First-principles data

r2SCAN run on Nb14WIn (P4/mmm) finished: nearest-neighbour Nb–Nb distance = 2.79 angstrom, Nb–W nearest-neighbor distance = 2.81 angstrom, Nb–In nearest-neighbor distance = 2.94 angstrom
GW (G0W0 from HSE06) run on orthorhombic Mg₂BeSSe₂ (#44) finished: theoretical band-gap energy = 4.6 eV